## intermetallic Ce2Pt2Pb (P4/mbm, no. 127)
r²SCAN results
E above hull: 0.0 meV atom⁻¹
cohesive energy per atom: 5.52 eV/atom
DOS at the Fermi level: 0.94 per eV per atom
unrenormalized Sommerfeld coefficient γ_0: 11.10 mJ/(mol K²)
ρ_calc: 12.1 g/cc
formation enthalpy with spin-orbit coupling: -1.063 eV/atom